Simulation summary

1. orthorhombic Y6Cu8P8O3 in C222, no. 21: DFT (r2SCAN) mean Bader effective charge QB of Y 1.94 e, mean Bader effective charge QB of Cu 0.17 e, mean Bader effective charge QB of P -1.09 e, mean Bader effective charge QB of O -1.44 e
2. Ca3PN in Pm-3m, holes: HSE06 with spin–orbit coupling maximum power factor divided by relaxation time at room temperature 6.8 ×10¹⁰ W/(m K² s), maximum power factor divided by relaxation time at 600 K 19 ×10¹⁰ W/(m K² s), maximum power factor divided by relaxation time at 900 K 34 ×10¹⁰ W/(m K² s)
3. monoclinic Pt3Al5Si in C2/c, no. 15: DFT (r2SCAN) elastic stiffness C46 -2.0 GPa
4. Y2Ni3ZnGa4 in P-4m2: DFT (r2SCAN) real dielectric function ε1(633 nm) -8.0, ε″(633 nm) 12
5. monoclinic V7Mo2 (001) in C2/m, no. 12, 8.5 Å film: SCAN+rVV10 density of states within about 0.2 eV of the Fermi energy 1.367 states/eV per atom
6. tetragonal C16H20Fe4MoN4O20 in I-42m, no. 121: r2SCAN+rVV10 shortest N–H bond length 1.02 Å, shortest H–C bond length 1.09 Å, shortest C–O bond length 1.26 Å, shortest Mo–O bond length 1.77 Å, shortest Fe–O bond length 1.97 Å
7. cubic PuTl3 in Pm-3m, no. 221, +4.5% biaxial strain in the (111) plane, other dimensions held: DFT (LDA) (remark: doubtful: the result may have an error that comes from the set-up or the analysis) maximum local spin moment 5.342 μ_B
8. orthorhombic Zr3TaN2 in Cmcm, no. 63: DFT (r2SCAN) optical absorption per unit volume of a small spherical particle in water between 400 and 700 nm 15 μm²/μm³, optical absorption per unit volume of a small spherical particle in water between 700 and 1350 nm 7.3 μm²/μm³
9. orthorhombic cesium tetrathiomolybdate in Pnma, no. 62: r2SCAN+rVV10 VB1–VB2 splitting 0.00 eV
10. tetragonal ordered InSb0.5As0.5 in P-4m2, no. 115: r2SCAN+rVV10 pressure derivative of the highest mode frequency 6.3 cm-1/GPa, Grueneisen coefficient of the highest-lying vibrational mode 1.63, minimum mode Grüneisen parameter for frequencies at or above 50 cm-1 1.1, bulk modulus B 52 GPa
11. orthorhombic ZnSiAsP in I212121, no. 24, Nb at the Si position: DD-RSH-CAM (+/0) thermodynamic transition level above the valence band edge 0.52 eV, (+/0) thermodynamic transition level below the conduction band edge 1.33 eV, (0/-) thermodynamic transition level above the valence band edge 1.36 eV, (0/-) thermodynamic transition level below the conduction band edge 0.49 eV
12. tetragonal Ba2Ir3PtSn4 in P-4m2, no. 115: DFT (r2SCAN) shortest Ir–Sn bond length 2.69 Å, shortest Pt–Sn bond length 2.69 Å, shortest Ba–Ir bond length 3.52 Å
13. Na2EuF6 in Amm2: DFT (r2SCAN) mean Bader effective charge QB of Na 0.91 e, mean Bader effective charge QB of Eu 2.46 e, mean Bader effective charge QB of F -0.71 e
14. tetragonal Co2PtPd (100) in P4/nmm, no. 129, 6.6 Å film: DFT-PBEsol calculated E_gap 0.00 eV
15. trigonal InSnSe3 in P-31m, no. 162, 2D slab, 1 layer: r2SCAN+rVV10 cleavage energy 0.25 J/m²
16. triclinic Ge3(PO4)F3 (1-11) in P1, no. 1, terminated by F (out of OF) over O, from the bulk band edges: DFT (r2SCAN) surface IP 7.53 eV
17. cubic SrScAu2 in Fm-3m, no. 225: DFT (r2SCAN) V/N 23.1 Å3/atom
18. ordered Hf0.5Zr0.5O2 in Pc, no. 7, interstitial H, an ordered alloy: PBE0 (+/-) thermodynamic transition level above the valence band edge 4.40 eV
19. SrMoSiO6 in P-31c: DFT (r2SCAN) E_form -2.67 eV/atom
20. hexagonal Sr2Ni2AsP in P-6m2, no. 187: DFT (r2SCAN) elastic stiffness C11 155 GPa, elastic stiffness C12 70.0 GPa, elastic stiffness C13 40.4 GPa, elastic stiffness C33 118 GPa, elastic stiffness C44 37.8 GPa
21. cubic Ta3Rh in Pm-3n, no. 223: DFT (r2SCAN) optical absorption per unit volume of a small spherical particle in water between 400 and 700 nm 9.1 μm²/μm³, optical absorption per unit volume of a small spherical particle in water between 700 and 1350 nm 3.0 μm²/μm³
22. Ba2GaSn2 in C2/m: DFT (r2SCAN) B0 31 GPa
23. Bi6Ti3RuO18 in P1: DFT (r2SCAN) number of electrons in occupied 4d states per Ru atom 5.4, occupied Ru 4d band centre relative to EF -4.80 eV, number of electrons in occupied 2p states per O atom 4.9, occupied O 2p band centre relative to EF -3.04 eV
24. orthorhombic ordered YAs0.25Sb0.75 in Cmmm, no. 65: mBEEF V/N 28.5 Å3/atom